When CsMg₂Cd₂As₃ (cesium magnesium cadmium arsenide) (Pmmm, orthorhombic) is calculated with r2SCAN, the reciprocal of the direction-averaged inverse hole effective mass is 0.343 m0.

We ran LDA on InGa₇Se₇S (P3m1, trigonal) and found that its reciprocal of the direction-averaged inverse hole effective mass is 0.231 m0.

When BaMgSO (Cmcm, orthorhombic) is calculated with HSE06, the reciprocal of the direction-averaged inverse hole effective mass is 0.791 m0.

We ran r2SCAN+D3(BJ) on C7H6ClN3O4S2 (P1) (+1% biaxial strain in the (001) plane) (remark: doubtful) and found that its reciprocal of the direction-averaged inverse hole effective mass is 5.503 m0.

We ran GAM on Rb₂AuBr (rubidium gold bromide) (R-3m, rhombohedral) and found that its reciprocal of the direction-averaged inverse hole effective mass is 2.628 m0, its Hill shear modulus is 5.78 GPa, its Hill-averaged Young's modulus is 14.86 GPa, its C11 is 18.77 GPa and its C12 is 6.45 GPa.

When SrMoS₄ (strontium molybdenum sulfide) (I4₁/amd, tetragonal) (+1.5% biaxial strain in the (001) plane) is calculated with TASK, the reciprocal of the direction-averaged inverse hole effective mass is 2.182 m0.

When Zr₃Pt₂NiGe₃ (zirconium platinum nickel germanide) (P3m1, trigonal) (-1% biaxial strain in the (11-20) plane) is calculated with r2SCAN, the reciprocal of the direction-averaged inverse hole effective mass is 0.477 m0, the strain energy per atom is 3.223 meV per atom and the half-trace of the in-plane stress tensor (compression negative) is -2.811 GPa.

When Cs3RbHFBr2 (Pm) is calculated with PBEsol (remark: doubtful), the reciprocal of the direction-averaged inverse hole effective mass is 1.863 m0.

When SrBaTi₂N₄ (strontium barium titanium nitride) (P4mm, tetragonal) is calculated with r2SCAN, the reciprocal of the direction-averaged inverse hole effective mass is 0.941 m0.

We ran r2SCAN on Cd₂HgS₂Te (Cm, monoclinic) and found that its reciprocal of the direction-averaged inverse hole effective mass is 0.169 m0, its Hill shear modulus is 15.36 GPa, its Hill-averaged Young's modulus is 41.96 GPa, its VRH Poisson's ratio is 0.365 and its isotropic aggregate VP is 3.485 km s⁻¹.

When LiAgAl₂Sn₂Se₈ (Imm2, orthorhombic) is calculated with r2SCAN (remark: doubtful), the reciprocal of the direction-averaged inverse hole effective mass is 0.856 m0.

We ran PBEsol on CaSiP2O8 (C2/c) and found that its reciprocal of the direction-averaged inverse hole effective mass is 2.037 m0 and its median optical transition energy is 12.21 eV.

We ran PBEsol+D3(BJ)-ATM on Al₃InPAsSb₂ (Amm2, orthorhombic) and found that its reciprocal of the direction-averaged inverse hole effective mass is 0.190 m0, its Hill shear modulus is 31.43 GPa, its Hill-averaged Young's modulus is 81.17 GPa, its VRH Poisson's ratio is 0.291 and its Vickers hardness (empirical model) is 4.746 GPa.

We ran mTASK on C₆H₄S₄ (P2₁/c, monoclinic) (at 1.5 GPa) and found that its reciprocal of the direction-averaged inverse hole effective mass is 1.760 m0.

When SiCl2F3At (Cmce) (at 0.5 GPa) is calculated with r2SCAN+D3(BJ), the reciprocal of the direction-averaged inverse hole effective mass is 1.210 m0.

When FrLiHgS₂ (francium lithium mercury sulfide) (I-4m2, tetragonal) is calculated with PBEsol, the reciprocal of the direction-averaged inverse hole effective mass is 0.450 m0, the Hill shear modulus is 16.94 GPa, the Hill-averaged Young's modulus is 42.46 GPa, the C11 is 62.90 GPa and the C12 is 11.63 GPa.

We ran GLLB-SC on WAlO₄ (tungsten aluminum oxide) (C2/m, monoclinic) (remark: doubtful) and found that its reciprocal of the direction-averaged inverse hole effective mass is 7.509 m0.

When BaBiCuSe₃ (barium bismuth copper selenide) (Cmcm, orthorhombic) is calculated with PBEsol (remark: doubtful), the reciprocal of the direction-averaged inverse hole effective mass is 1.220 m0.

We ran PBEsol on HgB2GeO6 (R-3) (-2.25% biaxial strain in the (11-20) plane, other dimensions held) (remark: doubtful) and found that its reciprocal of the direction-averaged inverse hole effective mass is 1.723 m0.

We ran mBEEF on Be4Se3O (P-43m) and found that its reciprocal of the direction-averaged inverse hole effective mass is 0.493 m0 and its formation energy referenced to the F-43m phases of BeSe and BeO is 288.9 meV per atom.

We ran PBEsol on Cu₂CdHfSe₂Te₂ (Fmm2, orthorhombic) (remark: doubtful) and found that its reciprocal of the direction-averaged inverse hole effective mass is 0.525 m0.

We ran r2SCAN on Mg2Zn2S2SeTe (Pmm2) (1 + 1 superlattice) and found that its reciprocal of the direction-averaged inverse hole effective mass is 0.627 m0.

We ran r2SCAN on Lu₂S₂Te (P-3m1, trigonal) and found that its reciprocal of the direction-averaged inverse hole effective mass is 0.370 m0.

We ran PBEsol on Mg₂Nb₂O₇ (magnesium niobium oxide) (C2/m, monoclinic) and found that its reciprocal of the direction-averaged inverse hole effective mass is 1.539 m0, its Hill shear modulus is 33.15 GPa, its Hill-averaged Young's modulus is 90.17 GPa, its VRH Poisson's ratio is 0.360 and its isotropic aggregate VP is 6.248 km s⁻¹.